r²SCAN gives orthorhombic Ta4W3Mo [Pmmm] an energy above hull of 12 meV/atom, a cohesive energy of 7.79 eV/atom, a states at Fermi level of 0.78 per eV per atom, an unenhanced Sommerfeld coefficient of 14.64 mJ/(mol K²), a density of 16.98 g/cm³ and a formation energy with spin-orbit coupling of -0.122 eV/atom.